Calculations on NiMnS2 (R3m) (start: HSE06) with spin-polarised G₀W₀@HSE06 yield an onset of empty d states above E_C in HSE06-based G0W0 of 0.19 eV.

Calculations on CdMnO2 (#12) (start: HSE06) with spin-polarised G₀W₀@HSE06 yield an onset of empty d states above E_C in HSE06-based G0W0 of 4.68 eV.